Simulation summary

At the r²SCAN level, Cu2MgGeO4 in C2/m shows a unit cell volume of 174.6 Å³ and a number of atoms in the cell of 16.

At the LDA level, the scandium gallium nitride ScGaN2 in R-3m shows a unit cell volume (hexagonal axes) of 121.1 Å³ and a number of formula units Z of 3.

According to r²SCAN, CrRh4AuGa2 intermetallic in P4/mmm has a unit cell volume (Z = 1) of 112.8 Å³.

At the PBEsol level, the potassium zinc phosphide K4ZnP2 in R-3m shows a conventional cell volume (hexagonal axes, 21 atoms) of 699.4 Å³.